Simulation summary

With r2SCAN+rVV10, we obtain for triclinic K2NaH2IO6·4H2O [P-1] a DOS effective mass m_d* of the conduction band of 0.82 m0, an effective density of states at the conduction band edge at 300 K of 1.9e+19 cm⁻³, an energy difference between the first and second conduction bands of 0.67 eV, an effective mass of holes of 25 m0, a hole density-of-states effective mass of 12 m0 and an effective density of states in the valence band at 300 K of 1.1e+21 cm⁻³.